Simulation summary

* LiAuHg4In2S8 [Pm, monoclinic]: HSE cell volume 400.6 Å³, number of formula units Z 1, volume per atom 25.04 Å³